Calculated properties

When Ta3Sc2C5 (No. 12) is calculated with r²SCAN, the volume of the conventional unit cell is 230.0 Å³, the number of atoms in the cell is 20 and the volume per atom is 11.50 Å³.
When SnGaPt4Y4 (No. 127) is calculated with PET-OMAD-S (machine-learned potential), the unit cell volume (20 atoms) is 418.7 Å³.
We ran r²SCAN on AlAuLa (No. 189) and found that its volume of the conventional unit cell (9 atoms) is 210.3 Å³ and its volume per atom is 23.37 Å³.
When Cs3Au2I (P4/mmm) is calculated with GGA-PBEsol, the volume of the unit cell (6 atoms) is 236.4 Å³.
When InAlBP3 (Cm) is calculated with PET-OMAD-S (machine-learned potential), the unit-cell volume is 220.4 Å³ and the number of formula units Z is 2.
When ErCl2 (P63/mmc) is calculated with r²SCAN+D4, the unit cell volume (6 atoms) is 150.1 Å³.
We ran HSEsol on SnRb2As2 (No. 72) and found that its volume of the conventional unit cell (20 atoms) is 712.8 Å³ and its volume per atom is 35.64 Å³.
When AlGaIn2As4 (No. 115) is calculated with r²SCAN, the volume of the unit cell is 204.0 Å³, the number of formula units Z is 1 and the volume per atom is 25.50 Å³.
We ran rigid-ion Morse (force field) on Sr4Ti3O10 (I4/mmm) and found that its unit cell volume (Z = 2) is 435.9 Å³.
We ran HSE on V2SiMoC4 (No. 156) and found that its cell volume V (Z = 1) is 90.02 Å³.
When anatase-type ZrO2 (I41/amd) is calculated with PET-OMat-S+D3(BJ) (machine-learned potential), the cell volume is 172.6 Å³ and the number of formula units Z is 4.
When Cu5Rh (No. 65) is calculated with r²SCAN+SOC, the unit cell volume is 142.8 Å³, the number of atoms in the cell is 12 and the volume per atom is 11.90 Å³.
We ran MACE-MPA-0 (machine-learned potential) on RhNi4Al5 (P4/mmm) and found that its unit cell volume is 123.3 Å³ and its number of formula units Z is 1.
When TiPb3O5 (No. 140) is calculated with GGA-PBEsol, the cell volume V is 550.5 Å³ and the number of formula units Z is 4.
When Ge2BiSbTe5 (No. 8) is calculated with MACE-MPA-0 (machine-learned potential), the cell volume (Z = 2) is 594.2 Å³.
We ran GGA-PBE on 3R-silver gallium oxide and found that its volume of the unit cell (hexagonal axes) is 149.8 Å³, its number of atoms in the cell is 12 and its volume per atom is 12.48 Å³.
We ran rev-vdW-DF2 on rock-salt cadmium oxide and found that its unit-cell volume (Z = 4) is 107.9 Å³.
We ran LDA on copper (No. 139) and found that its cell volume V is 21.78 Å³ and its number of atoms in the cell is 2.
We ran GGA-PBE on AlGaBAs3 (No. 20) and found that its unit cell volume is 478.7 Å³ and its number of atoms in the cell is 24.
When NiCaBN (No. 129) is calculated with r²SCAN, the unit-cell volume (Z = 2) is 93.20 Å³.
We ran r²SCAN+rVV10 on Zn2SiS4 (No. 121) and found that its unit-cell volume (Z = 2) is 284.1 Å³.
When InPd2Sr2 (No. 15) is calculated with SevenNet-0 (machine-learned potential), the volume of the conventional unit cell is 528.5 Å³, the number of atoms in the cell is 20 and the volume per atom is 26.43 Å³.
When CuCsFr2F6 (No. 225) is calculated with HSE, the unit-cell volume is 852.9 Å³ and the number of atoms in the cell is 40.
We ran r²SCAN+rVV10 on Ac2Ni2Cl (R-3m) and found that its unit cell volume (hexagonal axes, Z = 3) is 378.6 Å³.